Task: estimate the DFT (r2SCAN) result for Sr3B6O11F2 in P21.
Answer: unit-cell volume 484.9 Å³ and number of formula units Z 2

Q: What does hybrid DFT (HSE06) give for ScHfCoNi in No. 216?
A: The unit-cell volume (Z = 4) is 247.2 Å³.

Task: estimate the PET-OMat-S (machine-learned potential) result for BaAg2Al in Cmcm.
Answer: unit-cell volume (Z = 4) 426.3 Å³ and volume per atom 26.64 Å³

Q: What does SevenNet-l3i5 (machine-learned potential) give for Ge7C in No. 38?
A: The unit-cell volume is 332.0 Å³, the number of atoms in the cell is 16 and the volume per atom is 20.75 Å³.